When Zr3NiIrPdAl3 in P-6 is calculated with r2SCAN, the unit cell volume (9 atoms) is 152.6 Å³.
When Al5Sb3Te3 in Cm is calculated with r2SCAN, the unit cell volume (Z = 2) is 676.3 Å³.
We ran HSE06 on white tin (Sn) and found that its unit-cell volume (4 atoms) is 109.4 Å³.
When LiNO3 in R-3c is calculated with BEEF-vdW, the unit cell volume (hexagonal axes) is 309.9 Å³ and the number of formula units Z is 6.
When SrPt2InSb in P21/m is calculated with r2SCAN, the cell volume V (Z = 2) is 231.9 Å³.
When SrNi4In2 in I4/mcm is calculated with PBEsol, the unit cell volume (Z = 4) is 474.5 Å³.
When NbC in P-6m2 is calculated with PBE, the unit cell volume is 23.20 Å³ and the number of formula units Z is 1.
When BiGaO3 in Cm is calculated with r2SCAN, the unit cell volume is 130.7 Å³ and the number of formula units Z is 2.
We ran SevenNet-l3i5 (machine-learned potential) on SnZn3S4 in Cmmm and found that its cell volume is 296.4 Å³ and its number of atoms in the cell is 16.
We ran EAM (force field) on Mo3TaCo12 in R-3m and found that its cell volume (hexagonal axes) is 590.0 Å³ and its number of formula units Z is 3.
We ran r2SCAN on RuZn3 in I4/mmm and found that its volume of the unit cell is 215.0 Å³ and its number of formula units Z is 4.
When RbCoO2 in P63/mmc is calculated with r2SCAN, the conventional cell volume (Z = 2) is 96.00 Å³.
We ran r2SCAN on YRhPdZn in F-43m and found that its conventional cell volume (16 atoms) is 271.5 Å³.
When Au6Pd in P4/mmm is calculated with PBEsol, the unit-cell volume (Z = 1) is 125.6 Å³.
When NaSbTe2 in R3m is calculated with HSE03, the cell volume (hexagonal axes) is 385.1 Å³ and the number of atoms in the cell is 12.
When TiMo in C2/m is calculated with vdW-DF, the cell volume (12 atoms) is 199.2 Å³.
When Y2ScN3 in Immm is calculated with PBEsol, the conventional cell volume (12 atoms) is 159.4 Å³.
When RbCuZrSe3 in Cmcm is calculated with B3LYP, the unit cell volume (Z = 4) is 652.6 Å³.
We ran PET-OMAD-S (machine-learned potential) on hexagonal BaTiSe3 and found that its volume of the unit cell is 247.6 Å³ and its number of formula units Z is 2.
When Ge2Te3 in P1 is calculated with r2SCAN+rVV10, the unit cell volume (20 atoms) is 704.4 Å³.
When Mg2CrBi in P4/nmm is calculated with r2SCAN+rVV10, the cell volume (Z = 2) is 185.6 Å³.
We ran r2SCAN+rVV10 on ScCoRhSn in Pmmm and found that its cell volume V is 62.94 Å³, its number of formula units Z is 1 and its volume per atom is 15.74 Å³.
When MgRuAs2 in R3m is calculated with PET-OMat-S (machine-learned potential), the volume of the unit cell (hexagonal axes, Z = 3) is 284.1 Å³ and the volume per atom is 23.68 Å³.
When K4GeO3(NH2)2 in P21/c is calculated with r2SCAN, the conventional cell volume is 818.7 Å³ and the number of atoms in the cell is 56.
We ran MACE-MPA-0 (machine-learned potential) on YHO2 in Pnma and found that its conventional cell volume is 197.4 Å³ and its number of formula units Z is 4.
When NbWTe4 in P-6m2 is calculated with vdW-DF, the volume of the unit cell (Z = 1) is 177.1 Å³ and the volume per atom is 29.51 Å³.
We ran PET-MAD-S 1.6 (machine-learned potential) on Ag5Cu3 in P4/mmm and found that its unit cell volume is 121.2 Å³ and its number of atoms in the cell is 8.
When NiFeF6 in C2/m is calculated with r2SCAN+U, the unit cell volume (Z = 2) is 204.6 Å³.
We ran r2SCAN+U+rVV10 on MnIF in P21/c and found that its unit cell volume is 286.2 Å³ and its number of formula units Z is 4.
When LaTaO4 in C2/c is calculated with HSE06, the cell volume (24 atoms) is 329.7 Å³.
We ran r2SCAN on Zr2TaMoGe2 in Pmc21 and found that its volume of the conventional unit cell (Z = 2) is 215.4 Å³.
We ran r2SCAN on Ti2NbCo8Al in Fmmm and found that its unit cell volume (Z = 8) is 1120 Å³ and its volume per atom is 11.67 Å³.